Calculations on ordered Ba0.75Sr0.25ZrO3 (P42/nmc) with HSE06 hybrid DFT yield a calculated VBM–CBM gap of 4.87 eV.

With r2SCAN+rVV10 with HSE06 band edges, we obtain for a vacancy on the arsenic sublattice in Sr3As4 (Fdd2) (Wyckoff site 16b, x = 0.09, y = 0.33, z = 0.48, growth conditions minimizing the defect formation energy) (remark: further charges may be stable) a formation energy for EF in the middle of the band gap of 1.07 eV.

Calculations on Rh5Y (P6/mmm) with r2SCAN meta-GGA yield a plasma energy of 5.26 eV, an rms band velocity at the Fermi level of 3.86 ×10⁵ m/s, a ρ0λ product of 7.51 ×10⁻¹⁶ Ω m², a lowest free-carrier plasma energy of 4.93 eV, an ωp,max of 5.88 eV and a ρ × λ (best axis) of 5.92 ×10⁻¹⁶ Ω m².

Calculations on Sc2La2Ge2C (I4/mmm) with r2SCAN meta-GGA yield an imaginary dielectric function ε2 (interband only) at 3 eV of 10 and an imaginary dielectric function ε2 (interband only) at 5 eV of 8.7.

With r2SCAN meta-GGA, we obtain for GdKH4 (Pnma) an average volume per atom of 13.7 Å³ per atom.

With r2SCAN meta-GGA, we obtain for Mn2La2O3Se2 (I4/mmm) (remark: without LO-TO splitting) a highest Γ-point phonon frequency of 456 cm-1.

With r2SCAN meta-GGA, we obtain for Pt2RbS3 (R-3m) a calculated direct gap Eg^dir of 1.46 eV and a calculated band gap in the presence of spin-orbit coupling of 1.35 eV.

Calculations on Fm-3m Ag(111) on P-3m1 MgI2(0001), fit 2 with r2SCAN+rVV10 (remark: this method failed a lab check: work of separation) yield an interface separation energy of 0.346 J m-2.

Calculations on PaSr6O8 (Fm-3m) with r2SCAN meta-GGA yield a Pa spin moment magnitude (with SOC) of 0.56 μ_B.

Calculations on K2BaBe2H8 (R-3m) with HSE06 hybrid DFT yield a calculated direct gap Eg^dir of 5.46 eV and a calculated band gap in the presence of spin-orbit coupling of 5.13 eV.

With HSE06 + spin-orbit coupling, we obtain for the In0.25Ga0.75As0.1875Sb0.8125–AlGaSb (Al content 68.75%) heterointerface, coherently strained to (001)-oriented GaSb a CBO (Al0.6875Ga0.3125Sb − In0.25Ga0.75As0.1875Sb0.8125) of 0.754 eV, a VBO (In0.25Ga0.75As0.1875Sb0.8125 − Al0.6875Ga0.3125Sb) of 0.247 eV, a calculated band gap Eg of In0.25Ga0.75As0.1875Sb0.8125 of 0.335 eV and a calculated band gap Eg of Al0.6875Ga0.3125Sb of 1.34 eV.

Calculations on ordered BaS0.5Te0.5 (R-3m) with PET-OMAD-S (machine-learned potential) (remark: without LO-TO splitting) yield a highest Γ-point phonon frequency of 165 cm-1.

Calculations on a complex of the copper interstitial and a hafnium atom occupying a silicon lattice site in alpha-quartz SiO2 with HSE06 hybrid DFT yield a metastable E(0/1+) - E_VBM of 6.06 eV and a metastable E_CBM - E(0/1+) of 1.73 eV.

Calculations on Pt3LaSi (I4mm) with r2SCAN meta-GGA yield a reflectivity (450 nm) of 46 %, a reflectivity (550 nm) of 53 %, a reflectivity (633 nm) of 50 % and a reflectivity (650 nm) of 51 %.

Calculations on Ca6LaSr3Ba2 (I4mm) with optB88-vdW (remark: doubtful: the cell and its end members may not have kept one structure) yield an alloy formation enthalpy from the P4/mmm parent compounds BaSr2Ca3 and BaLa2Ca3 of 6.829 meV atom⁻¹.

With r2SCAN meta-GGA, we obtain for Nb2TiUO10 (Fddd) a static dielectric constant κ of 37.4.

With r2SCAN+rVV10, we obtain for the (101) In4P6S18 surface (P21/c) (top layer 2 S (out of In2P2S6), then PS3 (out of InP2S6), InPS3 (out of InP2S6), In2P2S4 (out of In2P2S6) and InP2S6) a surface energy per unit area of 0.28 J m-2.

Calculations on RhNiO4 (P2/m) with r2SCAN+U yield an average Ni Bader charge of 1.52 e, an average Rh Bader charge of 1.85 e and an average O Bader charge of -0.84 e.

With DFT (PBEsol), we obtain for Mo5Ge3 (I4/mcm) (under an applied pressure of 4 GPa) an electronic density of states near the Fermi level (within about 0.4 eV) of 0.665 states/eV per atom.

Calculations on BiZr2As (P63/mmc) with r2SCAN meta-GGA yield an elastic tensor component C11 of 158 GPa, an elastic tensor component C12 of 71.0 GPa, an elastic tensor component C13 of 82.7 GPa, an elastic tensor component C33 of 172 GPa and an elastic tensor component C44 of 97.4 GPa.

Calculations on SnAg2La2 (P4/mbm) with r2SCAN meta-GGA yield a Vzz at the Sn nucleus of -9.16 ×10²¹ V/m² and an EFG asymmetry parameter η at the Sn site of 0.00.

With r2SCAN meta-GGA, we obtain for Al5Cu7Ti (Imm2) a titanium 3d occupation number per atom of 3.0, a centroid of the occupied Ti 3d PDOS (EF = 0) of -1.41 eV, a copper 3d occupation number per atom of 9.7, a centroid of the occupied Cu 3d PDOS (EF = 0) of -3.64 eV, an aluminum 3p occupation number per atom of 2.5 and a centroid of the occupied Al 3p PDOS (EF = 0) of -3.90 eV.

With HSE06 + spin-orbit coupling, we obtain for electrons in BeSiAsP (Cc) a maximum PF/τ at 300 K of 11 ×10¹⁰ W/(m K² s), a maximum PF/τ at 600 K of 30 ×10¹⁰ W/(m K² s) and a maximum PF/τ at 900 K of 56 ×10¹⁰ W/(m K² s).

With HSE06 hybrid DFT, we obtain for Fe2PuCl8 (C2/m) a magnitude of the largest Pu magnetic moment within atomic spheres of 4.45 μ_B, a magnitude of the largest Fe magnetic moment within atomic spheres of 3.63 μ_B and a magnitude of the largest Cl magnetic moment within atomic spheres of 0.12 μ_B.

With r2SCAN+rVV10, we obtain for URa3Se7 (Imm2) a formation enthalpy of -1.70 eV atom⁻¹.

Calculations on WV6Si (Pm-3) with HSE06 hybrid DFT yield a lowest optical-branch frequency at the BZ center (negative for an imaginary mode) of 117.7 cm-1.

Calculations on TiS3(001) contacted by FeCo(110) with r2SCAN+rVV10 with HSE06 band edges (remark: this method failed a lab check: a barrier's change between two metals on one substrate) yield an Ec − EF at the interface of 0.279 eV and an EF − Ev at the interface of 0.807 eV.

With r2SCAN meta-GGA, we obtain for Ta2V4W5 (P-1) a σ_abs/V for a small spherical nanoparticle in water at λ = 400–700 nm of 12 μm²/μm³ and a σ_abs/V for a small spherical nanoparticle in water at λ = 700–1350 nm of 4.7 μm²/μm³.

With r2SCAN+rVV10, we obtain for Sc2CeRb3Te6 (C2/m) a local magnetic moment on Ce of 1.04 μ_B.

Calculations on ordered Cd0.2Zn0.8Se0.8S0.2 (R3m) with HSE06 hybrid DFT yield a calculated VBM–CBM gap of 2.33 eV.

Calculations on Pu4NaO12 (P-1) with r2SCAN+U yield a Vzz at the Na nucleus of 1.29 ×10²¹ V/m², an EFG asymmetry parameter η at the Na site of 0.91, a Na NQCC (absolute value) of 3.24 MHz and a max. NQR freq. (Na) of 1.83 MHz.

With r2SCAN meta-GGA, we obtain for Mg2TeO5 (Cmcm) a formation enthalpy of -2.15 eV atom⁻¹.